{"formula": "La6UO12", "sg": "R-3", "xc": "r2SCAN meta-GGA", "bulk over shear modulus": 2.39, "longitudinal sound speed [km/s]": 5.47, "transverse sound speed [km/s]": 2.83, "mean sound speed [km/s]": 3.17, "Debye temperature [K]": 370, "minimum lattice thermal conductivity [W/(m K)]": 0.95}
{"formula": "KBaRuH6", "sg": "I-4m2", "xc": "HSE06 hybrid DFT", "computed least direct gap [eV]": 2.14}
{"formula": "BaCa2P2", "sg": "P-3m1", "case": "mobile holes (h⁺)", "xc": "r²SCAN + SOC", "Seebeck coefficient at 300 K (doping 1e+18 per cm³) [μV/K]": 751, "Seebeck coefficient at 300 K (doping 1e+19 per cm³) [μV/K]": 552, "Seebeck coefficient at 300 K (doping 1e+20 per cm³) [μV/K]": 355, "Seebeck coefficient at 300 K (doping 1e+21 per cm³) [μV/K]": 167}
{"formula": "Li2CaThTe4", "sg": "P2/m", "xc": "r²SCAN+rVV10", "electron effective mass [electron masses]": 0.59}
{"formula": "La2PtCu3Ga4", "sg": "P-4m2", "xc": "r2SCAN meta-GGA", "elastic constant (C11) [GPa]": 159, "elastic constant (C12) [GPa]": 48.5, "elastic constant (C13) [GPa]": 86.9, "elastic constant (C33) [GPa]": 130, "elastic constant (C44) [GPa]": 42.9, "elastic constant (C66) [GPa]": 25.5}
{"formula": "CaFeTeO6", "sg": "P312", "case": "neutral H interstitial (H_i), 27-atom cell", "xc": "r2SCAN meta-GGA", "largest shift of a host atom [Å]": 0.136}
{"formula": "Nd4Cu2O7", "sg": "C2/m", "xc": "r2SCAN meta-GGA", "volume [Å³ per atom]": 14.8}
{"formula": "NaReBr6", "sg": "C2/m", "xc": "r²SCAN+rVV10", "field gradient Vzz (Na) [×10²¹ V/m²]": 1.04, "field gradient's asymmetry (Na)": 0.45, "quadrupole coupling size (Na) [MHz]": 2.61, "highest NQR line (Na) [MHz]": 1.35, "field gradient Vzz (Re) [×10²¹ V/m²]": 7.92, "field gradient's asymmetry (Re)": 0.45}
{"formula": "Al2Ir", "sg": "C2/m", "xc": "PET-OMat-S (machine-learned potential)", "volume [Å³ per atom]": 14.9}
{"formula": "Sr3TcN3", "sg": "R-3", "xc": "r2SCAN meta-GGA", "nearest neighbours (Tc–N) [Å]": 1.89, "nearest neighbours (Sr–N) [Å]": 2.68}
{"formula": "CuGaTeS", "sg": "Cc", "case": "(110) surface, ending in Cu over Te, from the bulk band edges", "xc": "r2SCAN meta-GGA", "surface electron affinity [eV]": 4.04}
{"formula": "Tl3BiSc2S6", "sg": "C2/m", "xc": "r2SCAN meta-GGA", "field gradient Vzz (Bi) [×10²¹ V/m²]": -5.38, "field gradient's asymmetry (Bi)": 0.35, "quadrupole coupling size (Bi) [MHz]": 54.9, "highest NQR line (Bi) [MHz]": 9.05, "field gradient Vzz (Sc) [×10²¹ V/m²]": 0.48, "field gradient's asymmetry (Sc)": 0.37}
{"formula": "ScMg3Co8", "sg": "P3m1", "xc": "r2SCAN meta-GGA", "field gradient Vzz (Sc) [×10²¹ V/m²]": -0.61, "field gradient's asymmetry (Sc)": 0.00, "quadrupole coupling size (Sc) [MHz]": 3.23, "highest NQR line (Sc) [MHz]": 0.693}
{"formula": "Be2AlF7 (11-1)", "sg": "C2", "xc": "r2SCAN meta-GGA", "surface energy [J/m²]": 0.92}
{"formula": "FeSc(AsO4)2", "sg": "I-4m2", "xc": "r²SCAN+U", "electrons per atom (filled shells, As 4p)": 1.2, "band centre from the valence band top (filled shells, As 4p) [eV]": -4.53, "electrons per atom (filled shells, O 2p)": 5.0, "band centre from the valence band top (filled shells, O 2p) [eV]": -2.29}
{"formula": "LuCuGe", "sg": "P6_3/mmc", "xc": "r2SCAN meta-GGA", "lowest optical phonon at the zone centre (negative if imaginary) [cm⁻¹]": -79.63}
{"formula": "CaTa2O3(PO4)2", "sg": "C2/c", "case": "electron carriers", "xc": "r²SCAN + SOC", "Seebeck coefficient at 300 K (doping 1e+18 per cm³) [μV/K]": -675, "Seebeck coefficient at 300 K (doping 1e+19 per cm³) [μV/K]": -477, "Seebeck coefficient at 300 K (doping 1e+20 per cm³) [μV/K]": -281, "Seebeck coefficient at 300 K (doping 1e+21 per cm³) [μV/K]": -96}
{"formula": "BaAl2O4(0001) [P6_322] on top of GeS(100) [Pnma]", "xc": "r²SCAN+rVV10 with HSE06 band edges", "valence offset (film less substrate) [eV]": -3.78, "conduction offset (film less substrate) [eV]": 0.165}
{"formula": "AgInS2(101) [I-42d] covered by PrMg2(110) [Fd-3m]", "xc": "r²SCAN+rVV10", "shortest distance across [Å]": 2.44, "interface dipole [eV]": -1.74}
{"formula": "ML α-In2Se3 (octahedral In down) supported on Td-MoTe2", "xc": "r²SCAN+rVV10 with HSE06 band edges", "remark": "this method failed a lab check: a barrier's change between two contacts, against spectra", "electron barrier [eV]": -0.180, "hole barrier [eV]": 1.72}
{"formula": "Al5O6(BO3)", "sg": "Cmc21", "xc": "DD-RSH-CAM", "computed band gap [eV]": 9.43}
{"formula": "TiNiGe", "sg": "Pnma", "xc": "r2SCAN meta-GGA", "permittivity at 633 nm (ε1)": 2.0, "permittivity at 633 nm (ε2)": 24}
{"formula": "orthorhombic strontium hafnate", "sg": "Pnma", "case": "Hf-site vacancy (VHf), in the growth that favours it most", "xc": "r²SCAN with HSE06 band edges", "remark": "further charges may be stable", "formation energy with Fermi level in mid gap [eV]": 1.93}
{"formula": "NiTeO4", "sg": "Pnc2", "xc": "PBE0", "computed band gap [eV]": 3.38}
{"formula": "Hf2Ni2Bi", "sg": "P4/mbm", "xc": "r2SCAN meta-GGA", "mean interband ε2 from 800 to 2500 nm": 39}
{"formula": "AlScIn2N4", "sg": "P2/m", "xc": "mBEEF", "formation energy [eV per atom]": -0.64}
{"formula": "Sc3InN0.25C0.75", "sg": "Pm-3m", "case": "random substitutional alloy", "xc": "r2SCAN meta-GGA", "mixing energy [meV/atom]": -6.4, "interaction parameter [eV per shared site]": -0.171, "density [g/cm³]": 4.71, "volume above Vegard's law [%]": 0.0}
{"formula": "CaCoSi2", "sg": "P2_1/m", "xc": "r2SCAN meta-GGA", "colour CIELAB (L*)": 73, "colour CIELAB (a*)": 0.00, "colour CIELAB (b*)": 5, "colour CIELAB (C*)": 5}
{"formula": "amorphous Sn0.76Mg0.24O1.76", "xc": "r²SCAN+rVV10", "remark": "a learned potential made the glass", "harmonic heat capacity (100 K) [J/(g K)]": 0.164, "harmonic heat capacity (150 K) [J/(g K)]": 0.253, "harmonic heat capacity (200 K) [J/(g K)]": 0.324, "harmonic heat capacity (250 K) [J/(g K)]": 0.377, "harmonic heat capacity (300 K) [J/(g K)]": 0.416, "harmonic heat capacity (400 K) [J/(g K)]": 0.465}
{"formula": "Sr2Ag2HfSe5", "sg": "C2/m", "xc": "r2SCAN meta-GGA", "transverse speed of sound in a polycrystal [km/s]": 2.055, "elastic Debye temperature [K]": 233.1}
{"formula": "Ag(111)–SiO2(110) (rutile type) interface", "xc": "r²SCAN+rVV10", "spacing [Å]": 2.22}
{"formula": "Fd-3m LaNi2(111) on P63mc BeO(10-10)", "xc": "r²SCAN+rVV10", "remark": "this method failed a lab check: work of separation", "work of separation [J/m²]": 1.46}